DFT results

compound	symmetry	method	result
BiCu6AsS8	F-43m	optPBE-vdW	volume of the unit cell 1297 Å³; number of formula units Z 4
GaSiCN	P3m1	TM	unit cell volume (4 atoms) 42.97 Å³
Fe2CaSrAs3P	Pm	DFT-PBEsol	unit cell volume 150.9 Å³; number of formula units Z 1; volume per atom 18.86 Å³
ZrMoCo4	F-43m	DFT-PBEsol	volume of the conventional unit cell 297.9 Å³; number of atoms in the cell 24
GaHg2Te3I	P2_1	r2SCAN+rVV10	cell volume (Z = 2) 477.4 Å³
Ni2KPo2	I4/mmm	DFT-r2SCAN	unit cell volume 260.1 Å³; number of atoms in the cell 10; volume per atom 26.01 Å³
Be2K2AsP	P-6m2	DFT-PBE	cell volume V (6 atoms) 130.2 Å³
B1 InAs	-	DFT-PBE	cell volume 190.1 Å³; number of formula units Z 4
rock-salt YAs	-	SCAN	volume of the conventional unit cell (8 atoms) 196.7 Å³
CeB6	Pm-3m	PET-OMat-S (machine-learned potential)	unit cell volume (Z = 1) 69.97 Å³
KPbBi	P63mc	DFT-r2SCAN	cell volume V 240.7 Å³; number of atoms in the cell 6; volume per atom 40.12 Å³
NiIr2Si	Pnma	DFT-r2SCAN	cell volume 207.8 Å³; number of atoms in the cell 16
Zn2BaSi2	Imm2	DFT-PBE	conventional cell volume (10 atoms) 210.7 Å³
Ca2HFBr2	P-4m2	r2SCAN+D3(BJ)	cell volume 117.5 Å³; number of atoms in the cell 6
SiAsN	P2_13	PET-OMAD-S (machine-learned potential)	unit cell volume (12 atoms) 145.1 Å³
MnSb2	I4/mcm	DFT-r2SCAN	cell volume V (Z = 4) 268.3 Å³
WMoO6	P4/mmm	PET-OMat-S (machine-learned potential)	cell volume V 113.0 Å³; number of atoms in the cell 8
BeTa3B5	P-62m	DFT-r2SCAN	volume of the unit cell 83.97 Å³; number of atoms in the cell 9
MoCuF6	R-3	DFT-PBEsol	volume of the conventional unit cell (hexagonal axes) 313.2 Å³; number of formula units Z 3; volume per atom 13.05 Å³
V2WTaC4	C2/m	HSE03	cell volume V (16 atoms) 155.7 Å³
Hf2Au2Rb2PN3	Fmm2	DFT-PBEsol	unit cell volume (Z = 4) 986.2 Å³
Cu3TeS3Br	R3m	DFT-r2SCAN	cell volume V (hexagonal axes, 24 atoms) 494.9 Å³; volume per atom 20.62 Å³
PtZrSe3Te	P3m1	DFT (LDA)	unit cell volume (Z = 1) 136.1 Å³; volume per atom 22.68 Å³
VWSeTe3	P3m1	rev-vdW-DF2	unit cell volume (Z = 1) 144.1 Å³; volume per atom 24.02 Å³